Calculated properties

When CuGaTe2 (I-42d) is measured, the formation enthalpy is -168.2 kJ/mol.
Task: estimate the r²SCAN+rVV10 result for chalcopyrite CuGaTe2.
Answer: ΔEf -0.3 eV/atom

Q: What does DFT-r2SCAN give for TiPd4In3 (P4/mmm)?
A: The elastic stiffness constant C11 is 214 GPa, the elastic stiffness constant C12 is 84.2 GPa, the elastic stiffness constant C13 is 129 GPa, the elastic stiffness constant C33 is 156 GPa, the elastic stiffness constant C44 is 62.6 GPa and the elastic stiffness constant C66 is 20.4 GPa.